First-principles data

Task: estimate the PET-MAD-S 1.6 (machine-learned potential) result for the (100) surface of In₄GeS₃ (I4/mmm, tetragonal) (8.4 Å film).
Answer: specific surface energy 0.35 J/m^2

Task: estimate the r2SCAN result for the (101) surface of intermetallic Pd₂Ga (Pnma, orthorhombic).
Answer: specific surface energy 1.51 J/m^2